DFT results

Q: What does DFT (r2SCAN) give for TaPt₂B (P-1)?
A: The net moment m per formula unit is 0.00 μB.